K2CrOF5 [Cmcm] by r²SCAN+U => isochoric heat capacity (50 K) 58.5 J/(mol K), isochoric heat capacity (100 K) 108.9 J/(mol K), isochoric heat capacity (200 K) 162.9 J/(mol K), isochoric heat capacity (298 K) 188.1 J/(mol K), isochoric heat capacity (600 K) 212.4 J/(mol K), isochoric heat capacity (1000 K) 219.6 J/(mol K)